Calculations on Hg<sub>4</sub>MgS<sub>3</sub>Te<sub>2</sub> (R3m) with r2SCAN yield a unit-cell volume (hexagonal axes, 30 atoms) of 878.4 Å³.

With SevenNet-0 (machine-learned potential), we obtain for MoTiN<sub>2</sub> (P-3m1) a volume of the unit cell of 40.09 Å³ and a number of formula units Z of 1.

Calculations on W<sub>6</sub>Zr<sub>7</sub>O<sub>30</sub> (P3) with r2SCAN yield a cell volume V of 597.4 Å³ and a number of atoms in the cell of 43.

Calculations on PbCd<sub>2</sub>Zr (P4/mmm) with PBE yield a unit cell volume of 91.76 Å³ and a number of atoms in the cell of 4.

With r2SCAN, we obtain for La<sub>4</sub>Ge<sub>7</sub> (C222<sub>1</sub>) a unit-cell volume of 1078 Å³, a number of formula units Z of 4 and a volume per atom of 24.50 Å³.

Calculations on Pt<sub>6</sub>RhCo<sub>3</sub>La<sub>2</sub> (C2/m) with r2SCAN (remark: not the ground state) yield a cell volume (Z = 2) of 424.2 Å³ and a volume per atom of 17.67 Å³.

Calculations on Li<sub>2</sub>NaN<sub>3</sub>C<sub>3</sub>O<sub>3</sub> (Cm) with PBE yield a unit cell volume of 302.4 Å³ and a number of formula units Z of 2.

Calculations on Pt<sub>7</sub>MnSi<sub>2</sub> (I4/mmm) with r2SCAN yield a conventional cell volume of 306.0 Å³ and a number of atoms in the cell of 20.

With r2SCAN+rVV10, we obtain for NbTeF<sub>2</sub> (P4/mmm) a cell volume V (16 atoms) of 339.8 Å³.

Calculations on HfZrCSe (P63mc) with OFR2 yield a unit-cell volume (Z = 2) of 127.1 Å³.

Calculations on Al<sub>3</sub>Ga<sub>3</sub>Au<sub>4</sub>Ag<sub>2</sub>O<sub>12</sub> (C2/m) with HSE06 yield a unit-cell volume (48 atoms) of 554.9 Å³.

With r2SCAN+rVV10, we obtain for NH<sub>4</sub>InI<sub>4</sub> (I4<sub>1</sub>/a) a volume of the unit cell (Z = 4) of 1058 Å³.

Calculations on Na2ZrS3 (C2/m) with r2SCAN+rVV10 yield a volume of the conventional unit cell (24 atoms) of 496.3 Å³.

Calculations on WSnO<sub>5</sub> (Pmm2) with PBEsol yield a unit cell volume of 178.8 Å³ and a number of formula units Z of 2.

Calculations on HfGe<sub>2</sub>Si<sub>3</sub>N<sub>8</sub> (C2) with rSCAN yield a volume of the conventional unit cell of 305.3 Å³ and a number of formula units Z of 2.

With r2SCAN+SOC, we obtain for InAlCu<sub>4</sub>Sc<sub>6</sub> (I4/mmm) a unit cell volume of 438.7 Å³ and a number of formula units Z of 2.

With r2SCAN+D4, we obtain for AgAuSe (Cmme) a unit-cell volume of 268.7 Å³ and a number of atoms in the cell of 12.

With r2SCAN, we obtain for Sn<sub>2</sub>NiLa<sub>5</sub> (Fmmm) a unit-cell volume (Z = 8) of 2011 Å³.

Calculations on Fr<sub>3</sub>As<sub>2</sub>Cl<sub>9</sub> (Pnma) with r2SCAN+rVV10 yield a volume of the unit cell (56 atoms) of 1693 Å³.

With PBE, we obtain for LaV6Sn5 (R-3m) a volume of the unit cell (hexagonal axes) of 1365 Å³, a number of formula units Z of 6 and a volume per atom of 18.96 Å³.

With r2SCAN, we obtain for Al<sub>2</sub>H<sub>3</sub>F<sub>3</sub> (P1) a unit-cell volume of 78.88 Å³ and a number of formula units Z of 1.

With rVV10, we obtain for SnCd<sub>3</sub>At<sub>8</sub> (Pm) a conventional cell volume of 485.9 Å³ and a number of atoms in the cell of 12.

With r2SCAN, we obtain for Be<sub>2</sub>CdMgS<sub>4</sub> (P222<sub>1</sub>) a cell volume V (16 atoms) of 297.4 Å³.

With rev-vdW-DF2, we obtain for H<sub>2</sub>Zn<sub>2</sub>O<sub>3</sub> (P-3m1) a volume of the conventional unit cell of 61.94 Å³ and a number of formula units Z of 1.